DFT results

* nickel chromium sulfide Ni2Cr2S5 (C2/m, #12): r²SCAN electron density-of-states effective mass 6.09 m0, lightest principal electron mass 0.93 m0, m*e along the heaviest axis 20.6 m0, CB to CB+1 separation ΔE at the CBM k-point 0.15 eV, valence-band DOS effective mass 1.20 m0, effective hole mass mh* along the direction of smallest mass 0.83 m0
* BeB3O5F (Pc, #7): r²SCAN decomposition energy ΔEd (compound minus competing phases) 27 meV/atom
* ordered Cs0.5K0.5Sn (P42/n, #86): r²SCAN E_form -0.20 eV/atom
* magnesium iridium phosphide MgIrP (Pmc21, #26): r²SCAN spin polarization of the current (negative for minority spin) 0.0 %, minimum plasma energy ħω_p over all directions 3.52 eV, maximum plasma frequency over all directions 3.75 eV, resistivity–mean free path product 17.5 10⁻¹⁶ Ω m², ρλ along the best axis 16.1 10⁻¹⁶ Ω m², resistivity scaling figure of merit ρ0 × λ (worst axis) 19.0 10⁻¹⁶ Ω m²